Computed values

Au3 Cu2 Pd3 in No. 71 / PET-MAD-S 1.6 (machine-learned potential) / volume of the unit cell (Z = 2) 242.3 Å³
Ge1 Si1 V1 W1 in No. 25 / DFT-r2SCAN / volume of the unit cell 116.4 Å³ / number of formula units Z 2
carbon dioxide in No. 136 / rVV10 (remark: doubtful: two programs disagree under rVV10) / volume of the unit cell 83.75 Å³ / number of atoms in the cell 6
Al1 Ga1 Nb6 in No. 200 / DFT-PBEsol / volume of the unit cell 134.8 Å³ / number of formula units Z 1